First-principles data

| Crystal | Symmetry | Method | Result |
|---|---|---|---|
| MnFeSe2 | R3m, no. 160 | r2SCAN | unit-cell volume (hexagonal axes, 12 atoms) 284.6 Å³ |
| LaIr2B2C | I4/mmm | r2SCAN | unit-cell volume 157.5 Å³; number of atoms in the cell 12 |
| Ta8NbS | P4/nmm | r²SCAN+rVV10 | unit-cell volume 352.6 Å³; number of atoms in the cell 20; volume per atom 17.63 Å³ |
| Ho4PdGa12 | Im-3m, no. 229 | r2SCAN | unit-cell volume 620.5 Å³; number of formula units Z 2; volume per atom 18.25 Å³ |
| hafnium(IV) silicate | I41/amd, no. 141 | PET-OMat-S (machine-learned potential) | unit-cell volume (Z = 4) 263.3 Å³ |
| CaSnSiO5 | C2/c, no. 15 | vdW-DF-cx | unit-cell volume (Z = 4) 392.3 Å³; volume per atom 12.26 Å³ |
| Fr2NaTmCl6 | Fm-3m, no. 225 | r²SCAN+rVV10 | unit-cell volume (Z = 4) 1203 Å³ |
| BeCu | R-3m | PBEsol | unit-cell volume (hexagonal axes, 6 atoms) 56.84 Å³ |
| In2BP3O12 | P63/m, no. 176 | r²SCAN+rVV10 | unit-cell volume 446.4 Å³; number of formula units Z 2 |
| Co3Ni3Pt2 | Pmmm, no. 47 | PBEsol | unit-cell volume 93.68 Å³; number of formula units Z 1 |
| NiRhSn2 | P-3m1, no. 164 | r2SCAN | unit-cell volume 72.32 Å³; number of formula units Z 1; volume per atom 18.08 Å³ |
| PdAs4 | P21/c, no. 14 | r2SCAN | unit-cell volume (10 atoms) 203.5 Å³ |